NiV₂₃Sc₄Ge₂₄ in #5
functional: r2SCAN
volume: 15 Å³/atom

AgRh₂Mg₃ in #65
functional: r2SCAN
interband ε2 (0.5 eV): 39
interband ε2 (0.75 eV): 46
interband ε2 (1 eV): 39
interband ε2 (1.25 eV): 31
interband ε2 (1.5 eV): 24
interband ε2 (2 eV): 15